First-principles data

1. AgSbO3 in Pnn2, No. 34, element: Ag, temperature: 600, vacancies: 0: PET-MAD corrected by r2SCAN, by classical dynamics log Dtr (or upper bound) for Ag in the ideal lattice at T = 600 K -5.06 log₁₀ of cm²/s, log₁₀ Ag-ion conductivity (or upper bound) of the defect-free crystal at 600 K from MD with a DFT-corrected potential -0.10 S/cm, activation energy of silver self-diffusion in the defect-free crystal from molecular dynamics with a DFT-corrected interatomic potential 0.11 eV